Computed values

compound & symmetry & theory & centroid of the occupied Te 5s PDOS (E$_{VBM}$ = 0) [eV] & 5p orbital population per Te atom (occupied states) & centroid of the occupied Te 5p PDOS (E$_{VBM}$ = 0) [eV] \\
\hline
BaDyCuTe$_3$ (barium dysprosium copper telluride) & No. 63 & r²SCAN+rVV10 & -11.00 & 4.9 & -2.62 \\